Q: What does DFT-PBEsol give for Cs2LiRhF6 (space group Fm-3m, cubic)?
A: The softest optical mode frequency at q = 0 (negative if unstable) is -72.19 cm⁻¹, the average ε∞ is 2.768, the directionally averaged long-wavelength refractive index is 1.664 and the optical birefringence (extraordinary minus ordinary) is 0.000.

Task: estimate the PET-OMAD-S (machine-learned potential) result for Na2CaHfTe4 (space group P2/m, monoclinic) (-0.8% biaxial strain in the (001) plane).
Answer: softest optical mode frequency at q = 0 (negative if unstable) 46.26 cm⁻¹

Q: What does hybrid DFT (HSE06) give for Cu2In3 (space group P-3m1)?
A: The softest optical mode frequency at q = 0 (negative if unstable) is 67.11 cm⁻¹.

Q: What does HSE06+D3(BJ) give for 2H-tantalum disulphide (+3% uniaxial strain along [1-100], other dimensions held)?
A: The softest optical mode frequency at q = 0 (negative if unstable) is 32.79 cm⁻¹.